First-principles data

Crystal; Space group; Method; Remark; Result
CoZnO2; P3m1; PW91; not the ground state; total magnetic moment per formula unit 3.01 μB
CdGa2P4H4; I-4; hybrid DFT (HSE06); -; net magnetic moment 0.00 μB per formula unit
V2CSb; R-3m; DFT (r2SCAN); -; total spin moment 0.00 μB per formula unit
SmOBr (samarium oxybromide); P4/nmm; HSEsol; other calculations of this phase find no net moment; total spin moment 5.00 μB per formula unit
BeB2O4; R-3; DFT-PBEsol; -; magnetic moment 0.00 μB per formula unit
Co2NiCdN; P4/mmm; r2SCAN+SOC; another spin order may be lower; total spin moment per formula unit 3.12 μB
RbNpIrO6; Imma; DFT (r2SCAN); -; net moment 0.00 μB per formula unit
ScAlN2; Pna21; hybrid DFT (HSE06); -; total spin moment per formula unit 0.00 μB
cadmium tin phosphide chalcopyrite; -; r2SCAN+rVV10; -; net magnetic moment 0.00 μB/formula unit
PbFCl-type barium fluoroiodide; -; PBE0; -; net moment 0.00 μB/formula unit
NiTiTe2; P-3m1; r2SCAN+rVV10; -; total magnetic moment 0.03 μB/formula unit
KLa3Eu2; P-3m1; r2SCAN+rVV10; -; total spin moment 0.00 μB/formula unit
Rb2WO3(TeO3); R3m; DFT (r2SCAN); -; magnetic moment per formula unit 0.00 μB
MoTe5O18; P-3; r2SCAN+rVV10; -; net magnetic moment 0.00 μB per formula unit
SrLaCuRuO6; Pc; r2SCAN+U; -; net moment 0.00 μB per formula unit
LiIrPtAl; P4/nmm; DFT (r2SCAN); -; net magnetic moment 0.00 μB per formula unit
Sr7La2O10; R-3m; DFT (r2SCAN); -; magnetic moment per formula unit 0.00 μB
α-gadolinium metaborate; -; DFT (r2SCAN); the magnetic order is undecided; net magnetic moment 7.0 μB/formula unit
Cu2MgZrO4; P2/m; r2SCANh; -; total magnetic moment 0.00 μB per formula unit
HoMg2; Fd-3m; WC; another spin order may be lower; magnetic moment 3.50 μB/formula unit
V5AlC2; Immm; DFT (r2SCAN); -; magnetic moment per formula unit 0.00 μB
ScMnGe; P4/nmm; DFT (LDA); other calculations of this phase find no net moment; total spin moment 1.93 μB/formula unit
L12 trinickel aluminide; -; DFT-PBEsol; -; net magnetic moment 0.68 μB per formula unit
Co3Sn6RuTe6; R-3; DFT (r2SCAN); -; total magnetic moment 0.00 μB per formula unit